Pt2CrO7 (P-3, #147); r2SCAN+rVV10; magnetic moment 0.00 μB/formula unit